crystal, symmetry, theory, result
Al₂GaP₂Sb, "I4̄m2, No. 119", r²SCAN, unit cell volume 277.8 Å³; number of atoms in the cell 12
As₂S₃Sb₂Te₃, "C2/m, No. 12", GGA-PBE, unit cell volume 572.7 Å³; number of formula units Z 2
CPbSi₈, "R3m, No. 160", GFN1-xTB (tight binding), "unit cell volume (hexagonal axes, Z = 3) 637.6 Å³"
KGaO2, I-42d, r²SCAN, unit cell volume (Z = 4) 242.3 Å³
Cs2SrV4O12, P4/mmm, PBE+U, unit cell volume 371.3 Å³; number of formula units Z 1
BaCd₂P₂, "P3̄m1, No. 164", HSE, unit cell volume 128.6 Å³; number of atoms in the cell 5
CoInPd₂, "P4/mmm, No. 123", MACE-MPA-0 (machine-learned potential), unit cell volume (Z = 1) 62.76 Å³; volume per atom 15.69 Å³
Pt₂S₆SeTeTi₂, "Cm, No. 8", HSE06+D3(BJ), unit cell volume 456.7 Å³; number of atoms in the cell 24
In₂PSb, "P3m1, No. 156", MACE-MPA-0 (machine-learned potential), unit cell volume 124.6 Å³; number of formula units Z 1
As₂Cs₂Ni, "Cmcm, No. 63", r²SCAN+rVV10, unit cell volume 624.2 Å³; number of formula units Z 4
CN₂Nb₂V, "Cm, No. 8", PET-OMat-S (machine-learned potential), unit cell volume (Z = 2) 126.3 Å³; volume per atom 10.53 Å³
C14 Laves phase Cr₂Ti, -, MS1, unit cell volume 156.9 Å³; number of atoms in the cell 12